First-principles data

With r2SCAN+rVV10 shifted to the HSE06 gap, we obtain for C₁₅H₉Br₂NO₃ [P1̄] a refractive index at long wavelengths of 1.91, an electronic permittivity of 3.65, a refractive index at 589 nm of 2.08, a birefringence at long wavelengths of 0.452, a birefringence at 589 nm of 0.693 and an onset of direct absorption at 1 per μm of 2.54 eV.

With r2SCAN shifted to the HSE06 gap, we obtain for CsAlF4 [P-62m] a refractive index at long wavelengths of 1.44, an electronic permittivity of 2.08, a refractive index at 589 nm of 1.45, a birefringence at long wavelengths of 0.011, a birefringence at 589 nm of 0.012 and a Abbe number of 110.

Calculations on KCd2IO6 [R3] with r2SCAN shifted to the HSE06 gap yield a refractive index at long wavelengths of 1.87, an electronic permittivity of 3.51, a refractive index at 589 nm of 1.92, a birefringence at long wavelengths of 0.025, a birefringence at 589 nm of 0.027 and a Abbe number of 27.

Calculations on TlKRb₂Cl₆ [P2₁/c] with r2SCAN+rVV10 shifted to the HSE06 gap yield a refractive index at long wavelengths of 1.70, an electronic permittivity of 2.89, a refractive index at 589 nm of 1.74, a birefringence at long wavelengths of 0.003, a birefringence at 589 nm of 0.003 and a Abbe number of 25.